First-principles data

r²SCAN+rVV10 gives HfCl2 (R3m, rhombohedral) a total spin moment of 0.00 μB/formula unit. DFT (r2SCAN) gives La5Ni2Si3 (P21/m, monoclinic) (remark: the magnetic order is undecided) a total spin moment of 0.73 μB/formula unit. DFT (r2SCAN) predicts that Ag2MgO4 (I41/a) has a total spin moment of 0.00 μB/formula unit. r²SCAN+rVV10 predicts that Sr2Ir2Zn (P-3m1) has a total spin moment of 0.00 μB/formula unit.